{"formula": "Pb7Bi4Se13", "sg": "C2/m", "xc": "r²SCAN's bands fitted to HSE06's (with spin-orbit coupling)", "band-gap energy of the bands employed, from HSE06 with spin-orbit coupling (SOC) [eV]": 0.32}
{"formula": "La3BiO7", "sg": "Cmcm, orthorhombic", "case": "temperature: 900, bands: hse06, carriers: electrons, doping: 19", "xc": "r²SCAN's bands fitted to HSE06's (with spin-orbit coupling)", "band-gap energy of the bands employed, from HSE06 with spin-orbit coupling (SOC) [eV]": 2.85}
{"formula": "BeP2", "sg": "C2/c", "xc": "r²SCAN's bands fitted to HSE06's (with spin-orbit coupling)", "band-gap energy of the bands employed, from HSE06 with spin-orbit coupling (SOC) [eV]": 1.53}
{"formula": "Ag2AlBSe4", "sg": "I-4, tetragonal", "xc": "r²SCAN's bands fitted to HSE06's (with spin-orbit coupling)", "band-gap energy of the bands employed, from HSE06 with spin-orbit coupling (SOC) [eV]": 2.34}
{"formula": "Al2Ge2O7", "sg": "C2/c, monoclinic", "xc": "r²SCAN's bands fitted to HSE06's (with spin-orbit coupling)", "band-gap energy of the bands employed, from HSE06 with spin-orbit coupling (SOC) [eV]": 5.62}
{"formula": "Ag2InGaTe4", "sg": "I-4", "xc": "r²SCAN's bands fitted to HSE06's (with spin-orbit coupling)", "band-gap energy of the bands employed, from HSE06 with spin-orbit coupling (SOC) [eV]": 0.89}
{"formula": "MgSnN2 (magnesium tin nitride)", "sg": "Pna2_1, orthorhombic", "xc": "r²SCAN's bands fitted to HSE06's (with spin-orbit coupling)", "band-gap energy of the bands employed, from HSE06 with spin-orbit coupling (SOC) [eV]": 2.28}
{"formula": "SrCu2O2", "sg": "I41/amd", "xc": "r²SCAN's bands fitted to HSE06's (with spin-orbit coupling)", "band-gap energy of the bands employed, from HSE06 with spin-orbit coupling (SOC) [eV]": 3.07}
{"formula": "NaAlSn5", "sg": "P1, triclinic", "case": "temperature: 900, bands: hse06, carriers: electrons, doping: 19", "xc": "r²SCAN's bands fitted to HSE06's (with spin-orbit coupling)", "band-gap energy of the bands employed, from HSE06 with spin-orbit coupling (SOC) [eV]": 0.76}